Computed values

* Ga2AlN3 (gallium aluminum nitride) (#71), -1% [100] uniaxial strain: PBEsol static relative permittivity 36
* In2LiO6Sb (#7): r2SCAN calculated E_gap 2.3 eV